First-principles data

formula & symmetry & system & method & remark & result \\
\hline
Al$_{3}$Au$_{2}$NiZrSc$_{2}$ & Amm2, No. 38 & - & r2SCAN meta-GGA & - & volume per atom 17.6 Å3/atom \\
Co$_{3}$Fe$_{2}$ & I4/mmm, No. 139 & (110) facet & r2SCAN meta-GGA & - & surface energy per unit area 2.68 J m-2 \\
Te2O3F2 & P-1 & interstitial Te, in the growth that favours it most & r2SCAN+rVV10 with HSE06 band edges & further charges may be stable & ΔE$_{f}$(q = -1) with the Fermi energy at the VBM 6.79 eV; ΔE$_{f}$(q = -2) with the Fermi energy at the VBM 10.46 eV; ΔE$_{f}$(q = -3) with the Fermi energy at the VBM 14.23 eV; ΔE$_{f}$(q = -4) with the Fermi energy at the VBM 17.95 eV \\
melt-quenched amorphous O$_{0.6}$Al$_{0.4}$ & - & gold in an interstitial position ($\mathrm{Au_{i}}$) & HSE06 hybrid DFT & this method failed its lab check; a learned potential made the glass & standard deviation of the (+3/+2) trap level above E$_{V}$ among sites 0.43 eV; standard deviation of the (+2/+1) trap level above E$_{V}$ among sites 0.45 eV; standard deviation of the (+1/0) trap level above E$_{V}$ among sites 0.39 eV; standard deviation of the (0/-1) trap level above E$_{V}$ among sites 0.37 eV; standard deviation of the (+3/+1) trap level above E$_{V}$ among sites 0.39 eV; standard deviation of the (+1/-1) trap level above E$_{V}$ among sites 0.34 eV \\
potassium monouranate & I4/mmm, No. 139 & strontium-for-potassium substitution (SrK) & r2SCAN with HSE06 band edges & - & (+/0) defect level above the top of the valence band 2.79 eV; (+/0) defect level below the bottom of the conduction band 1.13 eV \\
Bi$_{2}$ZnSr$_{2}$ & Ibam, No. 72 & - & r2SCAN+rVV10 & - & n(Zn 3d) per atom summed over filled states 10; Zn 3d-band center vs. E$_{F}$ (occupied states) -7.70 eV; n(Bi 6s) per atom summed over filled states 1.8; Bi 6s-band center vs. E$_{F}$ (occupied states) -10.75 eV; n(Bi 6p) per atom summed over filled states 4.8; Bi 6p-band center vs. E$_{F}$ (occupied states) -1.94 eV \\
IrRu$_{7}$O$_{16}$ & Immm, No. 71 & (011) facet, terminated by a half-occupied layer of Ru, with O and IrO$_{2}$ beneath and, on the other side, terminated by a half-occupied layer of Ru, with O, RuO$_{2}$, O, Ru, O, RuO$_{2}$, O, Ru, O and RuO$_{2}$ beneath & r2SCAN meta-GGA & - & average surface formation energy 1.95 J m-2; average isotropic surface stress (positive = tensile) -0.4 N/m \\
PdNb$_{4}$Ta$_{3}$ & Pmmm, No. 47 & - & r2SCAN meta-GGA & - & stiffness coefficient c$_{44}$ 60.5 GPa; stiffness coefficient c$_{55}$ 54.4 GPa; stiffness coefficient c$_{66}$ 48.5 GPa \\
VSnCs$_{2}$Br$_{6}$ & Fm$\bar{3}$m, No. 225 & - & HSE06 hybrid DFT & - & calculated bandgap energy 3.28 eV \\
tungstia & P$\bar{4}$2$_{1}$m, No. 113 & - & r2SCAN + SOC & - & a-axis electrical conductivity per relaxation time σ/τ of the undoped material at 900 K 0.0019 ×10¹⁸ per Ω m s; σ$_{c}$/τ (undoped, 900 K) 7.7e-05 ×10¹⁸ per Ω m s \\
In$_{4}$YSrO$_{8}$ & R3m, No. 160 & - & r2SCAN meta-GGA & - & mean Bader atomic volume of strontium 18.7 Å3; mean Bader atomic volume of yttrium 12.5 Å3; mean Bader atomic volume of indium 14.4 Å3; mean Bader atomic volume of oxygen 15.3 Å3 \\
Ir$_{2}$RhTe$_{6}$ & C2/m, No. 12 & - & r2SCAN meta-GGA & - & stiffness coefficient c$_{44}$ 44.8 GPa; stiffness coefficient c$_{55}$ 66.3 GPa; stiffness coefficient c$_{66}$ 45.6 GPa; stiffness coefficient c$_{15}$ -15.8 GPa; stiffness coefficient c$_{25}$ 3.4 GPa; stiffness coefficient c$_{35}$ -17.3 GPa \\
Os$_{2}$KO$_{6}$ & P$\bar{1}$, No. 2 & - & r2SCAN meta-GGA & - & DOS(E$_{F}$) 0.28 per eV per atom \\
C$_{14}$H$_{22}$Cu$_{3}$O$_{16}$S$_{2}$ & P$\bar{1}$, No. 2 & - & r2SCAN+rVV10 & - & mean Bader atomic volume of copper 9.9 Å3; mean Bader atomic volume of hydrogen 4.4 Å3; mean Bader atomic volume of carbon 10.2 Å3; mean Bader atomic volume of oxygen 16.0 Å3; mean Bader atomic volume of sulfur 5.2 Å3 \\
Sn$_{3}$PdBa & I4mm, No. 107 & - & HSE06 hybrid DFT & - & calculated bandgap energy 0.00 eV \\
lithium metatantalate & Pnma, No. 62 & nickel-for-lithium substitution (NiLi) & r2SCAN with HSE06 band edges & further charges may be stable & (3+/2+) defect level above the top of the valence band 1.06 eV; (3+/2+) defect level below the bottom of the conduction band 3.18 eV; (2+/+) defect level above the top of the valence band 1.55 eV; (2+/+) defect level below the bottom of the conduction band 2.69 eV; (+/0) defect level above the top of the valence band 3.99 eV \\